Computed values

CaLaCo<sub>4</sub>P<sub>4</sub> [P4/mmm] was studied in DFT (r2SCAN), where its unit cell volume (Z = 1) equals 150.0 Å³ and its volume per atom equals 15.00 Å³.